First-principles data

r2SCAN+rVV10 predicts that tetragonal Cs4FeSe4 in P42/nmc, #137 has a total magnetic moment of 4.00 μB per formula unit.